{"formula": "CaY2Au3", "sg": "P4/mmm", "xc": "rSCAN", "volume of the unit cell (Z = 1) [Å³]": 140.1}
{"formula": "orthorhombic RuNi5Cu2Al8", "sg": "No. 65", "xc": "PBEsol", "volume of the unit cell (32 atoms) [Å³]": 390.3}
{"formula": "cubic rubidium silver bismuth chloride (Rb2AgBiCl6)", "sg": "No. 225", "xc": "HSE06+D3", "volume of the unit cell [Å³]": 1205, "number of atoms in the cell": 40}
{"formula": "Ti2Ge2O7", "sg": "C2/m", "xc": "PBEsol", "volume of the unit cell (22 atoms) [Å³]": 260.5, "volume per atom [Å³]": 11.84}
{"formula": "orthorhombic LaNi4In", "sg": "No. 65", "xc": "r2SCAN", "volume of the unit cell (12 atoms) [Å³]": 189.8}
{"formula": "cubic BST50 (BaSrTi2O6)", "sg": "No. 225", "xc": "SevenNet-l3i5 (machine-learned potential)", "volume of the unit cell [Å³]": 508.6, "number of atoms in the cell": 40, "volume per atom [Å³]": 12.71}
{"formula": "trigonal B2NP", "sg": "No. 156", "xc": "PBE", "volume of the unit cell (Z = 1) [Å³]": 35.44}
{"formula": "CdHgSSe", "sg": "P3m1", "xc": "PBEsol", "volume of the unit cell [Å³]": 107.3, "number of atoms in the cell": 4}
{"formula": "AgPd5Cd2", "sg": "I4/mmm", "xc": "PBEsol", "volume of the unit cell (16 atoms) [Å³]": 251.9}
{"formula": "monoclinic silicon carbide (SiC)", "sg": "No. 8", "xc": "MACE-MPA-0 (machine-learned potential)", "volume of the unit cell (Z = 6) [Å³]": 129.8}
{"formula": "ZrTaN2", "sg": "R-3m", "xc": "r2SCAN", "volume of the unit cell (hexagonal axes, Z = 3) [Å³]": 135.2, "volume per atom [Å³]": 11.27}
{"formula": "NaRhSe2", "sg": "R-3m", "xc": "PBEsol", "volume of the unit cell (hexagonal axes) [Å³]": 241.0, "number of atoms in the cell": 12, "volume per atom [Å³]": 20.08}
{"formula": "YCdAl2", "sg": "P4/mmm", "xc": "r2SCAN", "volume of the unit cell [Å³]": 82.72, "number of atoms in the cell": 4, "volume per atom [Å³]": 20.68}
{"formula": "monoclinic CsPbLuF6", "sg": "No. 4", "xc": "PBE", "volume of the unit cell (Z = 2) [Å³]": 348.3}
{"formula": "orthorhombic CuSb2", "sg": "No. 58", "xc": "PET-OMAD-S (machine-learned potential)", "volume of the unit cell (6 atoms) [Å³]": 134.3}
{"formula": "monoclinic Ba2CaMgCd2Bi2As2", "sg": "No. 8", "xc": "PBEsol", "volume of the unit cell (Z = 2) [Å³]": 591.4}
{"formula": "cubic MgLaAuGa", "sg": "No. 216", "xc": "PBEsol", "volume of the unit cell [Å³]": 352.6, "number of formula units Z": 4}
{"formula": "Fe2Co13", "sg": "C2/m", "xc": "r2SCAN", "volume of the unit cell (30 atoms) [Å³]": 332.4, "volume per atom [Å³]": 11.08}
{"formula": "orthorhombic ordered K0.5Li1.5S", "sg": "No. 31", "xc": "r²SCAN+rVV10", "volume of the unit cell [Å³]": 212.9, "number of atoms in the cell": 12}
{"formula": "monoclinic Ce2YScO6", "sg": "No. 14", "xc": "r2SCAN", "volume of the unit cell (20 atoms) [Å³]": 281.6}
{"formula": "tetragonal TiNi3In2", "sg": "No. 123", "xc": "PBEsol", "volume of the unit cell (6 atoms) [Å³]": 86.03, "volume per atom [Å³]": 14.34}
{"formula": "EuPd2As2", "sg": "I4/mmm", "xc": "r2SCAN", "volume of the unit cell [Å³]": 193.2, "number of atoms in the cell": 10}
{"formula": "rhombohedral AlBN2", "sg": "No. 160", "xc": "r2SCAN", "volume of the unit cell (hexagonal axes, 24 atoms) [Å³]": 195.9, "volume per atom [Å³]": 8.163}
{"formula": "monoclinic MgAg2SnSe4", "sg": "No. 5", "xc": "r2SCAN", "volume of the unit cell (Z = 2) [Å³]": 437.7}